DFT results

At the WC level, BaLaAgS₃ in No. 63 shows a volume of the conventional unit cell (24 atoms) of 609.1 Å³.
At the PET-OMat-S (machine-learned potential) level, WNbCN in No. 119 shows a volume of the conventional unit cell of 172.6 Å³ and a number of formula units Z of 4.
According to r2SCAN, Na₃MgYSe₄ in No. 215 has a volume of the conventional unit cell (Z = 1) of 256.8 Å³ and a volume per atom of 28.53 Å³.
At the WC level, AlYMg₂ in No. 225 shows a volume of the conventional unit cell (16 atoms) of 345.2 Å³ and a volume per atom of 21.58 Å³.
According to r2SCAN, Gd₃Bi₂O₈ in No. 8 has a volume of the conventional unit cell (Z = 2) of 405.3 Å³.
According to SevenNet-0 (machine-learned potential), YNbPt₂ in No. 38 has a volume of the conventional unit cell (Z = 2) of 157.2 Å³.
According to r2SCAN, ZnBe2S3 in Pmn21 has a volume of the conventional unit cell of 192.4 Å³ and a number of formula units Z of 2.
According to LDA, TaVMoRu in P4mm has a volume of the conventional unit cell (4 atoms) of 58.13 Å³.
According to r2SCAN, RuIn₂ in No. 123 has a volume of the conventional unit cell of 63.17 Å³ and a number of formula units Z of 1.
According to r2SCAN, Zn₃CdAs₈ in No. 164 has a volume of the conventional unit cell of 236.1 Å³ and a number of formula units Z of 1.
According to PBEsol, K₂LaReN₄ in No. 82 has a volume of the conventional unit cell (16 atoms) of 319.0 Å³ and a volume per atom of 19.93 Å³.
At the LDA level, Be5Pd in F-43m shows a volume of the conventional unit cell of 205.1 Å³ and a number of atoms in the cell of 24.
According to SevenNet-0 (machine-learned potential), La₂HfO₅ in No. 15 has a volume of the conventional unit cell of 494.0 Å³ and a number of formula units Z of 4.
At the GFN1-xTB (tight binding) level, In5P2As3 in Imm2 shows a volume of the conventional unit cell of 548.2 Å³ and a number of formula units Z of 2.
At the PBEsol level, InAlPAs in R3m shows a volume of the conventional unit cell (hexagonal axes) of 288.7 Å³ and a number of atoms in the cell of 12.
According to r2SCAN, Cu₂MgSn₃S₈ in No. 166 has a volume of the conventional unit cell (hexagonal axes) of 853.0 Å³, a number of atoms in the cell of 42 and a volume per atom of 20.31 Å³.